{"formula": "K3Nb2AsSe11", "sg": "Cc", "xc": "LAK", "cell volume V [Å³]": 2025, "number of formula units Z": 4}
{"formula": "Th3Si4", "sg": "Immm", "xc": "r2SCAN", "cell volume V [Å³]": 317.1, "number of formula units Z": 2}